Simulation summary

| Crystal | Space group | Case | Method | Remark | Result |
|---|---|---|---|---|---|
| monoclinic Ba2Zn3Ga2 intermetallic | C2/m, monoclinic | - | r²SCAN | - | DOS(EF) 0.64 per eV per atom |
| Rb2MgNp3O12 | C2/m | - | r²SCAN+U | - | formation energy -2.6 eV atom⁻¹ |
| KMo2O2Cl7 | C2/c | (010) surface, ending in Cl (out of KCl3) over O2Cl2, 2 Mo, 2 Cl, KCl2 (out of KCl3) and KCl3, from the bulk band edges | HSE06 | - | E_vac − E_CBM 5.0 eV |
| R-3c Al2O3(01-12) on P21/m Zn3Mo2O9(101) | - | - | r²SCAN+rVV10 | - | interfacial work of separation 1.15 J/m²; shortest interatomic distance across the interface 1.83 angstrom; interface dipole potential step ΔV -0.04 eV |
| triclinic C6H14I4N2O2Zn | P-1, triclinic | - | r²SCAN+rVV10 | - | EFG tensor eigenvalue Vzz for Zn 1.37 ×10²¹ V/m²; quadrupole asymmetry parameter for zinc 0.38; magnitude of the Zn quadrupole coupling constant 4.06 MHz; highest nuclear quadrupole resonance frequency of zinc 1.18 MHz |
| cubic RhInSb (rhodium indium antimonide) | F-43m, cubic | - | r²SCAN | metallic, and in good metals electrons carry most of the heat | B/G ratio 3.68; longitudinal wave velocity 4.18 km s⁻¹; speed of sound (transverse waves) 1.87 km s⁻¹; Debye-averaged speed of sound 2.11 km s⁻¹; TD 226 K; minimum phonon thermal conductivity 0.57 W/m·K |
| R-3m KLuS2(10-14) grown on Fd-3m Si(100), coincidence cell 3 | - | - | r²SCAN+rVV10 with HSE06 band edges | - | ΔEv (KLuS2 relative to Si) -1.37 eV; ΔEc (KLuS2 relative to Si) 0.795 eV |
| RbScGeCl6 | P312 | -2.25% biaxial strain in the (10-10) plane, other dimensions held | PBEsol | - | minimum optical phonon frequency ω_min at the Γ point (imaginary modes negative) 16.55 cm-1 |